{"compound": "SnBeSb2", "space_group": "I-42d", "method": "r²SCAN's bands fitted to HSE06's (with spin-orbit coupling)", "input bandgap (HSE06+SOC) [eV]": 0.28}
{"compound": "ZnSb2", "space_group": "P21/c", "system": "temperature: 600, bands: hse06, carriers: electrons, doping: 19", "method": "r²SCAN's bands fitted to HSE06's (with spin-orbit coupling)", "input bandgap (HSE06+SOC) [eV]": 0.80}
{"compound": "GaCd2CuTe4", "space_group": "I-42m", "method": "r²SCAN's bands fitted to HSE06's (with spin-orbit coupling)", "input bandgap (HSE06+SOC) [eV]": 1.09}